Computed values

crystal; space group; functional; remark; result
Ba2SnTiO6; Pmm2; rigid-ion Morse (force field); doubtful; "volume of the unit cell 134.4 Å³; number of formula units Z 1; volume per atom 13.44 Å³"
monoclinic Ag2Nb4O11; No. 9; DFT (r2SCAN); -; volume of the unit cell (Z = 4) 833.0 Å³
Ti4CuAg11; Pm-3m; MACE-MPA-0 (machine-learned potential); -; volume of the unit cell (16 atoms) 277.8 Å³
tetragonal MgLa2Al; No. 123; MACE-MPA-0 (machine-learned potential); -; "volume of the unit cell 116.4 Å³; number of formula units Z 1"
RbHfOF3; P21/m; DFT (r2SCAN); -; volume of the unit cell (12 atoms) 158.4 Å³
MoHfP2; P-3m1; DFT (PBE); -; "volume of the unit cell 64.36 Å³; number of formula units Z 1"
orthorhombic Cu3GeTe4; No. 31; r²SCAN+rVV10; -; "volume of the unit cell 411.7 Å³; number of formula units Z 2"
rhombohedral mercury(II) sulfide; No. 160; PET-OMat-S+D3(BJ) (machine-learned potential); -; "volume of the unit cell (hexagonal axes) 779.1 Å³; number of atoms in the cell 30"
orthorhombic CuMnSI; No. 24; hybrid DFT (HSE06); -; "volume of the unit cell (16 atoms) 407.5 Å³; volume per atom 25.47 Å³"
orthorhombic GaSb3SeTe5; No. 44; DFT (PBEsol); -; "volume of the unit cell 574.6 Å³; number of atoms in the cell 20"
rhombohedral MgAgCl3; No. 148; PET-MAD-S 1.6 (machine-learned potential); -; "volume of the unit cell (hexagonal axes) 670.1 Å³; number of atoms in the cell 30"
hexagonal Zr3Al3C5; No. 194; DFT (PBEsol); -; volume of the unit cell (22 atoms) 264.6 Å³